First-principles data

CdTiO3 (Pnma) by G0W0+BSE → reflectance R at λ = 589 nm 19.44 %, n at 589 nm 2.578
Al2 Ga1 Pd3 Zr3 (No. 38), ordered Amm2 structure with 33% unlike-atom pairs by DFT (PBEsol) → reflectance R at λ = 589 nm 59.00 %, n at 589 nm 3.473, optical extinction coefficient at a wavelength of 589 nm 3.724, n at 193 nm 1.359, optical extinction coefficient at a wavelength of 193 nm 2.040
Au1 In2 Ni2 Sn1 (No. 65) by DFT (PBEsol) → reflectance R at λ = 589 nm 52.92 %, n at 589 nm 2.795, optical extinction coefficient at a wavelength of 589 nm 3.057, n at 193 nm 1.051, optical extinction coefficient at a wavelength of 193 nm 2.013
Mg3 O8 Si2 Sn1 (No. 12) by BEEF-vdW → reflectance R at λ = 589 nm 11.80 %, n at 589 nm 2.047, optical extinction coefficient at a wavelength of 589 nm 0.000, n at 193 nm 1.814, optical extinction coefficient at a wavelength of 193 nm 0.468